{"formula": "CsK2BiCl6", "sg": "C2/c, monoclinic", "xc": "r2SCAN+rVV10", "main component Vzz of the EFG tensor at Cs [×10²¹ V/m²]": 3.52, "Cs-site field-gradient asymmetry parameter": 0.64, "Cs NQCC (absolute value) [MHz]": 0.292, "maximum cesium nuclear quadrupole resonance (NQR) frequency [MHz]": 0.060}
{"formula": "MnRh5Zn2", "sg": "I4/mmm, tetragonal", "xc": "DFT (r2SCAN)", "main component Vzz of the EFG tensor at Mn [×10²¹ V/m²]": 0.50, "Mn-site field-gradient asymmetry parameter": 0.42, "Mn NQCC (absolute value) [MHz]": 4.03, "maximum manganese nuclear quadrupole resonance (NQR) frequency [MHz]": 1.17, "main component Vzz of the EFG tensor at Zn [×10²¹ V/m²]": -1.41, "Zn-site field-gradient asymmetry parameter": 0.05}
{"formula": "K2LiNp2S6", "sg": "C2/m, monoclinic", "xc": "r2SCAN+rVV10", "main component Vzz of the EFG tensor at K [×10²¹ V/m²]": -1.86, "K-site field-gradient asymmetry parameter": 0.41, "K NQCC (absolute value) [MHz]": 2.72, "maximum potassium nuclear quadrupole resonance (NQR) frequency [MHz]": 1.39, "main component Vzz of the EFG tensor at Li [×10²¹ V/m²]": 0.033, "Li-site field-gradient asymmetry parameter": 0.43}
{"formula": "Rb2TlUTe4", "sg": "P2/m, monoclinic", "xc": "r2SCAN+rVV10", "main component Vzz of the EFG tensor at Tl [×10²¹ V/m²]": 4.42, "Tl-site field-gradient asymmetry parameter": 0.32}
{"formula": "Zr2Co3Ge", "sg": "R-3m, rhombohedral", "xc": "DFT (r2SCAN)", "main component Vzz of the EFG tensor at Zr [×10²¹ V/m²]": 3.51, "Zr-site field-gradient asymmetry parameter": 0.00, "Zr NQCC (absolute value) [MHz]": 14.9, "maximum zirconium nuclear quadrupole resonance (NQR) frequency [MHz]": 4.48, "main component Vzz of the EFG tensor at Co [×10²¹ V/m²]": -1.20, "Co-site field-gradient asymmetry parameter": 0.00}
{"formula": "V2MnFe", "sg": "P4/mmm", "xc": "DFT (r2SCAN)", "main component Vzz of the EFG tensor at V [×10²¹ V/m²]": 0.58, "V-site field-gradient asymmetry parameter": 0.81, "V NQCC (absolute value) [MHz]": 0.733, "maximum vanadium nuclear quadrupole resonance (NQR) frequency [MHz]": 0.146, "main component Vzz of the EFG tensor at Mn [×10²¹ V/m²]": -0.54, "Mn-site field-gradient asymmetry parameter": 0.00}
{"formula": "AgTi4S8", "sg": "R-3m, rhombohedral", "xc": "DFT (r2SCAN)", "main component Vzz of the EFG tensor at Ag [×10²¹ V/m²]": -2.63, "Ag-site field-gradient asymmetry parameter": 0.00}
{"formula": "Ag6S2F3", "sg": "P-1, triclinic", "xc": "DFT (r2SCAN)", "main component Vzz of the EFG tensor at S [×10²¹ V/m²]": 3.83, "S-site field-gradient asymmetry parameter": 0.93, "S NQCC (absolute value) [MHz]": 6.42, "maximum sulfur nuclear quadrupole resonance (NQR) frequency [MHz]": 3.64}
{"formula": "Na2PH", "sg": "Cmcm, orthorhombic", "xc": "DFT (r2SCAN)", "main component Vzz of the EFG tensor at H [×10²¹ V/m²]": 1.70, "H-site field-gradient asymmetry parameter": 0.00, "H NQCC (absolute value) [MHz]": 0.117, "maximum hydrogen nuclear quadrupole resonance (NQR) frequency [MHz]": 0.088}
{"formula": "YRuSb", "sg": "Pnma, orthorhombic", "xc": "DFT (r2SCAN)", "main component Vzz of the EFG tensor at Y [×10²¹ V/m²]": -5.31, "Y-site field-gradient asymmetry parameter": 0.48, "main component Vzz of the EFG tensor at Ru [×10²¹ V/m²]": 7.37, "Ru-site field-gradient asymmetry parameter": 0.84, "Ru NQCC (absolute value) [MHz]": 81.9, "maximum ruthenium nuclear quadrupole resonance (NQR) frequency [MHz]": 22.3}
{"formula": "Y6AuSe3S2", "sg": "C2/m, monoclinic", "xc": "DFT (r2SCAN)", "main component Vzz of the EFG tensor at S [×10²¹ V/m²]": 0.75, "S-site field-gradient asymmetry parameter": 0.17, "S NQCC (absolute value) [MHz]": 1.25, "maximum sulfur nuclear quadrupole resonance (NQR) frequency [MHz]": 0.630}
{"formula": "Mg3Rh2AuIn3", "sg": "P-62m, hexagonal", "xc": "DFT (r2SCAN)", "main component Vzz of the EFG tensor at Mg [×10²¹ V/m²]": 1.13, "Mg-site field-gradient asymmetry parameter": 0.79, "Mg NQCC (absolute value) [MHz]": 5.43, "maximum magnesium nuclear quadrupole resonance (NQR) frequency [MHz]": 1.49, "main component Vzz of the EFG tensor at Rh [×10²¹ V/m²]": 2.63, "Rh-site field-gradient asymmetry parameter": 0.00}
{"formula": "Pd6Au2Bi", "sg": "C2/m, monoclinic", "xc": "DFT (r2SCAN)", "main component Vzz of the EFG tensor at Bi [×10²¹ V/m²]": -21.9, "Bi-site field-gradient asymmetry parameter": 0.55, "Bi NQCC (absolute value) [MHz]": 224, "maximum bismuth nuclear quadrupole resonance (NQR) frequency [MHz]": 36.4}
{"formula": "Na2SnGeO5", "sg": "P4/nmm, tetragonal", "xc": "DFT (r2SCAN)", "main component Vzz of the EFG tensor at Na [×10²¹ V/m²]": -1.24, "Na-site field-gradient asymmetry parameter": 0.26, "Na NQCC (absolute value) [MHz]": 3.11, "maximum sodium nuclear quadrupole resonance (NQR) frequency [MHz]": 1.57, "main component Vzz of the EFG tensor at Sn [×10²¹ V/m²]": -7.37, "Sn-site field-gradient asymmetry parameter": 0.00}
{"formula": "Cr2NiPd6", "sg": "Fmmm, orthorhombic", "xc": "DFT (r2SCAN)", "main component Vzz of the EFG tensor at Cr [×10²¹ V/m²]": 1.87, "Cr-site field-gradient asymmetry parameter": 0.16, "Cr NQCC (absolute value) [MHz]": 6.80, "maximum chromium nuclear quadrupole resonance (NQR) frequency [MHz]": 3.41, "main component Vzz of the EFG tensor at Ni [×10²¹ V/m²]": -5.87, "Ni-site field-gradient asymmetry parameter": 0.55}
{"formula": "Ag6Cu6Sb4SeS12", "sg": "I-43m, cubic", "xc": "DFT (r2SCAN)", "main component Vzz of the EFG tensor at Sb [×10²¹ V/m²]": -22.6, "Sb-site field-gradient asymmetry parameter": 0.00, "Sb NQCC (absolute value) [MHz]": 296, "maximum antimony nuclear quadrupole resonance (NQR) frequency [MHz]": 88.9, "main component Vzz of the EFG tensor at Se [×10²¹ V/m²]": 0.00, "main component Vzz of the EFG tensor at S [×10²¹ V/m²]": 10.4}
{"formula": "Li2ScNpTe4", "sg": "P2/m, monoclinic", "xc": "r2SCAN+rVV10", "main component Vzz of the EFG tensor at Sc [×10²¹ V/m²]": -0.54, "Sc-site field-gradient asymmetry parameter": 0.24, "Sc NQCC (absolute value) [MHz]": 2.87, "maximum scandium nuclear quadrupole resonance (NQR) frequency [MHz]": 0.612}
{"formula": "KCuAu2S2", "sg": "C2/m, monoclinic", "xc": "r2SCAN+rVV10", "main component Vzz of the EFG tensor at K [×10²¹ V/m²]": -1.34, "K-site field-gradient asymmetry parameter": 0.59, "K NQCC (absolute value) [MHz]": 1.96, "maximum potassium nuclear quadrupole resonance (NQR) frequency [MHz]": 1.03, "main component Vzz of the EFG tensor at Cu [×10²¹ V/m²]": -6.98, "Cu-site field-gradient asymmetry parameter": 0.19}
{"formula": "CaPd2Bi2", "sg": "P21/m, monoclinic", "xc": "DFT (r2SCAN)", "main component Vzz of the EFG tensor at Ca [×10²¹ V/m²]": 3.39, "Ca-site field-gradient asymmetry parameter": 0.43, "Ca NQCC (absolute value) [MHz]": 3.35, "maximum calcium nuclear quadrupole resonance (NQR) frequency [MHz]": 0.704}
{"formula": "C9H13CuIN9S3", "sg": "P-1", "xc": "r2SCAN+rVV10", "main component Vzz of the EFG tensor at Cu [×10²¹ V/m²]": 7.21, "Cu-site field-gradient asymmetry parameter": 0.12, "Cu NQCC (absolute value) [MHz]": 38.3, "maximum copper nuclear quadrupole resonance (NQR) frequency [MHz]": 19.2, "main component Vzz of the EFG tensor at I [×10²¹ V/m²]": 13.1, "I-site field-gradient asymmetry parameter": 0.58}
{"formula": "MgCuSi2P4", "sg": "I-4", "xc": "DFT (r2SCAN)", "main component Vzz of the EFG tensor at Mg [×10²¹ V/m²]": 0.86, "Mg-site field-gradient asymmetry parameter": 0.00, "Mg NQCC (absolute value) [MHz]": 4.13, "maximum magnesium nuclear quadrupole resonance (NQR) frequency [MHz]": 1.24, "main component Vzz of the EFG tensor at Cu [×10²¹ V/m²]": -0.58, "Cu-site field-gradient asymmetry parameter": 0.00}
{"formula": "CaScNi2P2", "sg": "P-3m1, trigonal", "xc": "DFT (r2SCAN)", "main component Vzz of the EFG tensor at P [×10²¹ V/m²]": 0.22, "P-site field-gradient asymmetry parameter": 0.00}
{"formula": "Cu3Ga", "sg": "P63/mmc, hexagonal", "xc": "DFT (r2SCAN)", "main component Vzz of the EFG tensor at Cu [×10²¹ V/m²]": -1.20, "Cu-site field-gradient asymmetry parameter": 0.74, "Cu NQCC (absolute value) [MHz]": 6.40, "maximum copper nuclear quadrupole resonance (NQR) frequency [MHz]": 3.48, "main component Vzz of the EFG tensor at Ga [×10²¹ V/m²]": -0.44, "Ga-site field-gradient asymmetry parameter": 0.00}
{"formula": "C4H8N2NiO6", "sg": "P21/c, monoclinic", "xc": "r2SCAN+U+rVV10", "main component Vzz of the EFG tensor at N [×10²¹ V/m²]": -4.65, "N-site field-gradient asymmetry parameter": 0.47, "N NQCC (absolute value) [MHz]": 2.30, "maximum nitrogen nuclear quadrupole resonance (NQR) frequency [MHz]": 1.99, "main component Vzz of the EFG tensor at Ni [×10²¹ V/m²]": -1.92, "Ni-site field-gradient asymmetry parameter": 0.53}
{"formula": "MgP4O6Cl10", "sg": "P-1, triclinic", "xc": "r2SCAN+rVV10", "main component Vzz of the EFG tensor at Mg [×10²¹ V/m²]": -0.59, "Mg-site field-gradient asymmetry parameter": 0.57, "Mg NQCC (absolute value) [MHz]": 2.82, "maximum magnesium nuclear quadrupole resonance (NQR) frequency [MHz]": 0.800}
{"formula": "MgPt2Zn2", "sg": "P4/mbm, tetragonal", "xc": "DFT (r2SCAN)", "main component Vzz of the EFG tensor at Mg [×10²¹ V/m²]": 0.88, "Mg-site field-gradient asymmetry parameter": 0.00, "Mg NQCC (absolute value) [MHz]": 4.23, "maximum magnesium nuclear quadrupole resonance (NQR) frequency [MHz]": 1.27, "main component Vzz of the EFG tensor at Zn [×10²¹ V/m²]": -3.68, "Zn-site field-gradient asymmetry parameter": 0.19}
{"formula": "ScNiAu2", "sg": "I-4m2", "xc": "DFT (r2SCAN)", "main component Vzz of the EFG tensor at Sc [×10²¹ V/m²]": 0.03, "main component Vzz of the EFG tensor at Ni [×10²¹ V/m²]": -1.16, "Ni-site field-gradient asymmetry parameter": 0.00, "Ni NQCC (absolute value) [MHz]": 4.54, "maximum nickel nuclear quadrupole resonance (NQR) frequency [MHz]": 2.27}
{"formula": "Ba2MgFeO6", "sg": "Fm-3m, cubic", "xc": "r2SCAN+U", "main component Vzz of the EFG tensor at Ba [×10²¹ V/m²]": 0.00, "main component Vzz of the EFG tensor at Mg [×10²¹ V/m²]": 0.00, "main component Vzz of the EFG tensor at Fe [×10²¹ V/m²]": 0.00, "main component Vzz of the EFG tensor at O [×10²¹ V/m²]": 8.68, "O-site field-gradient asymmetry parameter": 0.00, "O NQCC (absolute value) [MHz]": 5.37}
{"formula": "Ca5Bi2Sb2", "sg": "Cmce", "xc": "r2SCAN+rVV10", "main component Vzz of the EFG tensor at Bi [×10²¹ V/m²]": -4.87, "Bi-site field-gradient asymmetry parameter": 0.96, "Bi NQCC (absolute value) [MHz]": 49.7, "maximum bismuth nuclear quadrupole resonance (NQR) frequency [MHz]": 7.63, "main component Vzz of the EFG tensor at Sb [×10²¹ V/m²]": 46.4, "Sb-site field-gradient asymmetry parameter": 0.06}
{"formula": "Ba2Mg3Ga2", "sg": "C2/m", "xc": "DFT (r2SCAN)", "main component Vzz of the EFG tensor at Ba [×10²¹ V/m²]": 3.48, "Ba-site field-gradient asymmetry parameter": 0.10, "Ba NQCC (absolute value) [MHz]": 19.9, "maximum barium nuclear quadrupole resonance (NQR) frequency [MHz]": 9.95, "main component Vzz of the EFG tensor at Ga [×10²¹ V/m²]": 5.21, "Ga-site field-gradient asymmetry parameter": 0.11}
{"formula": "YScRhPt", "sg": "P4mm", "xc": "DFT (r2SCAN)", "main component Vzz of the EFG tensor at Y [×10²¹ V/m²]": -3.38, "Y-site field-gradient asymmetry parameter": 0.00, "main component Vzz of the EFG tensor at Sc [×10²¹ V/m²]": 0.33, "Sc-site field-gradient asymmetry parameter": 0.00, "Sc NQCC (absolute value) [MHz]": 1.78, "maximum scandium nuclear quadrupole resonance (NQR) frequency [MHz]": 0.381}
{"formula": "Na6Hf2O7", "sg": "P-1, triclinic", "xc": "DFT (r2SCAN)", "main component Vzz of the EFG tensor at Hf [×10²¹ V/m²]": 15.9, "Hf-site field-gradient asymmetry parameter": 0.29, "Hf NQCC (absolute value) [MHz]": 1293, "maximum hafnium nuclear quadrupole resonance (NQR) frequency [MHz]": 275}